Simulation summary

formula, space group, case, method, result
triclinic HoGaBr6, No. 2, -, r2SCAN+rVV10, formation energy from the elements -1.5 eV/atom
tetragonal La2GeMoO8, No. 82, +2.4% biaxial strain parallel to (001), r2SCAN+SOC, mean atomic volume 14 Å3/atom
AgCu(SO4)2, R-3, -, r2SCAN+U, saturation magnetisation μ_0M_s 0.17 T
Cs2Te3, Cmc21, +1% uniaxial strain along [100], LDA, theoretical E_g (direct) 0.666 eV